Simulation summary

[r2SCAN with HSE06 band edges] orthorhombic ordered Mg0.75Zn0.25O (Pmmm, orthorhombic), H_i center, growth conditions most conducive to defect formation: formation energy with Fermi level at valence band top (charge +1) = -0.58 eV, formation energy with Fermi level at valence band top (charge -1) = 7.77 eV